DFT results

compound, symmetry, system, functional, remark, result
BiO6PdTe, P-31c, -, r2SCAN meta-GGA, -, valence-band hole effective mass within the ab plane 4.3 m_e; hole mass parallel to the c-axis 22 m_e
ZnS2O6Cl2, P-3, -, r2SCAN+rVV10, -, layer thickness d (between outermost atomic centres) 7.23 angstrom; single-layer strain on separation from the parent crystal 0.2 %; centre-to-centre layer separation in the crystal 9.57 angstrom; nearest atom-pair distance across the interlayer gap 3.66 angstrom
MgTi4N5, Immm, "(011) surface, ending in N over Ti, N, Ti, N, Ti, N and Ti and, on the other side, ending in Mg over N", r2SCAN meta-GGA, -, average surface formation energy 1.92 J/m^2; average isotropic surface stress (positive = tensile) 2.1 N/m
O6Sr2TaY, P2_1/c, -, r2SCAN meta-GGA, -, largest phonon frequency in the Brillouin zone 800 cm^-1; phonon band centre 300 cm^-1; equivalent Debye temperature for the first phonon frequency moment 576 K; maximum phonon gap 124 cm^-1; phonon zero-point energy E_ZP 55.9 meV per atom; heat capacity per unit mass at constant volume and 298 K 0.377 J/(g K)
NaBaFe2F9, P21/c, -, r2SCAN+U, -, distance between the nearest iron and fluorine atoms 1.88 angstrom; distance between the nearest sodium and fluorine atoms 2.22 angstrom; distance between the nearest barium and fluorine atoms 2.71 angstrom
Ag3Ba2MgZn4, P-4m2, -, r2SCAN meta-GGA, -, unscreened free-electron (Drude) plasma energy 4.63 eV; minimum unscreened ħω_p over polarizations 3.73 eV; lowest plasmon excitation energy 8.66 eV; negative of the ratio of the real to the imaginary part of the permittivity at 633 nm 1.4; solar absorptance α_s (opaque) 26 %; visible light transmission (VLT) through a 10 nm film 39 %
Ni2Sc3Si2, Pbcm, -, r2SCAN meta-GGA, -, mean Bader effective charge Q_B of Sc 1.51 e; mean Bader effective charge Q_B of Ni -1.12 e; mean Bader effective charge Q_B of Si -1.15 e
Ga12Y3Zn, P4/mmm, -, r2SCAN meta-GGA, -, unscreened free-electron (Drude) plasma energy 5.44 eV; minimum unscreened ħω_p over polarizations 3.91 eV; lowest plasmon excitation energy 14.10 eV; negative of the ratio of the real to the imaginary part of the permittivity at 633 nm 0.69; solar absorptance α_s (opaque) 23 %; visible light transmission (VLT) through a 10 nm film 11 %
SnHg5Se3TeS2, Cm, -, optB88-vdW, -, density of states within about 0.4 eV of the Fermi energy 0.238 states/eV per atom
Ag6La2Zn, P-3m1, -, r2SCAN meta-GGA, -, density of states at the Fermi energy 0.62 per eV per atom
B3VZr, Cmcm, -, r2SCAN meta-GGA, -, electric field gradient V_zz at Zr 3.00 ×10²¹ V/m²; electric field gradient asymmetry η at the zirconium nucleus 0.93; absolute value of eQV_zz/h at the zirconium nucleus 12.8 MHz; maximum zirconium nuclear quadrupole resonance (NQR) frequency 3.41 MHz; electric field gradient V_zz at V -4.89 ×10²¹ V/m²; electric field gradient asymmetry η at the vanadium nucleus 0.61
CdCu2GeTe4, P1, -, DFT-LDA, doubtful: it includes the strain energy of another functional's geometry, energy relative to the I-42m ordering 51.26 meV per atom
Sn2W3, P-3m1, -, r2SCAN meta-GGA, -, formation energy per atom 0.1 eV/atom
ordered In0.5Ga0.5P0.5As0.5, Pmm2, -3.6% uniaxial strain along [001], HSE06 hybrid DFT, -, calculated E_g (direct) 1.240 eV
BaCuF5, Imma, -, r2SCAN meta-GGA, -, DOS effective mass m_d* of the conduction band 10 m_e; N_C (300 K) 7.9e+20 cm^-3; ΔE to next CB (same spin) 0.63 eV; m_h 12 m_e; DOS effective mass m*_DOS (holes) 13 m_e; VB effective density of states at 300 K 1.2e+21 cm^-3
F14Mg3Sr4, P-62m, p-type conduction, HSE06+SOC, "The holes are so heavy that they may hop rather than move in bands, which the calculation assumes", Seebeck coefficient S at T = 900 K and doping concentration 1e+18 cm⁻³ 895 uV/K; Seebeck coefficient S at T = 900 K and doping concentration 1e+19 cm⁻³ 697 uV/K; Seebeck coefficient S at T = 900 K and doping concentration 1e+20 cm⁻³ 499 uV/K; Seebeck coefficient S at T = 900 K and doping concentration 1e+21 cm⁻³ 302 uV/K
CaF5In, C2/c, Mg_In, r2SCAN with HSE06 band edges, further charges may be stable, ε(0/-) − E_v 3.40 eV; E_c − ε(0/-) 3.97 eV
Pr5Tl3, I4/mcm, -, r2SCAN meta-GGA, -, bare plasma frequency ω_pl 1.94 eV; square root of the mean-square Fermi velocity 2.60 ×10⁵ m/s; ρ·λ 39.0 ×10⁻¹⁶ Ω m²; minimum plasma energy ħω_p 1.41 eV; max. plasma freq. 2.69 eV; resistivity × MFP along the best axis 23.9 ×10⁻¹⁶ Ω m²
AsBa2Ga2Ge2, C2/m, -, r2SCAN meta-GGA, -, centre of gravity of the occupied Ge 4s states with respect to the Fermi energy -8.83 eV; electron occupation of the 4p subshell per germanium atom 3.0; centre of gravity of the occupied Ge 4p states with respect to the Fermi energy -3.27 eV; electron occupation of the 4s subshell per arsenic atom 1.7; centre of gravity of the occupied As 4s states with respect to the Fermi energy -10.32 eV; electron occupation of the 4p subshell per arsenic atom 4.4
N2WZr, P-6, -, WC, doubtful: it includes the strain energy of another functional's geometry, formation energy per atom -1.4 eV/atom
α-Hg3K2S8Sn2, -, -, r2SCAN+rVV10, -, second-order elastic constant C44 10.9 GPa; second-order elastic constant C55 11.4 GPa; second-order elastic constant C66 11.7 GPa
CdCrPt2, P4/mmm, "+2.4% uniaxial strain along [110], other dimensions held", r2SCAN meta-GGA, -, magnetic moment per atom 0.0 μB per atom
BCoO6W, P1, -, r2SCAN+U, -, atomic volume 10 Å³ per atom
C10H8BiCl3N2, P-1, -, r2SCAN+rVV10, -, electric field gradient V_zz at Bi 16.7 ×10²¹ V/m²; electric field gradient asymmetry η at the bismuth nucleus 0.55; absolute value of eQV_zz/h at the bismuth nucleus 170 MHz; maximum bismuth nuclear quadrupole resonance (NQR) frequency 27.7 MHz